{"compound": "YLa5F18", "space_group": "C2, monoclinic", "method": "PBEsol", "volume of the unit cell [Å³]": 627.4, "number of atoms in the cell": 48}
{"compound": "monoclinic Ni3Ta", "method": "vdW-DF2", "unit-cell volume [Å³]": 212.0, "number of atoms in the cell": 16}
{"compound": "Zn2BeTe3", "space_group": "P3m1, trigonal", "method": "PET-OMAD-S+D3(BJ) (machine-learned potential)", "cell volume V (6 atoms) [Å³]": 150.6}
{"compound": "Ru2NbTa3", "space_group": "P1, triclinic", "method": "MACE-MPA-0 (machine-learned potential)", "cell volume [Å³]": 99.75, "number of atoms in the cell": 6, "volume per atom [Å³]": 16.62}
{"compound": "Zn4IrMn", "space_group": "Immm, orthorhombic", "method": "HSE06", "remark": "not the ground state", "conventional cell volume [Å³]": 170.0, "number of atoms in the cell": 12}
{"compound": "sphalerite-type cadmium telluride", "method": "r2SCAN+rVV10", "unit cell volume (8 atoms) [Å³]": 277.2}
{"compound": "Ba2InBiO6", "space_group": "Fm-3m", "method": "MACE-MPA-0+D3(BJ) (machine-learned potential)", "cell volume (40 atoms) [Å³]": 621.6}
{"compound": "Ca7Ti6Nb2O24", "space_group": "R32", "method": "r2SCAN+rVV10", "cell volume V (hexagonal axes) [Å³]": 1355, "number of atoms in the cell": 117, "volume per atom [Å³]": 11.58}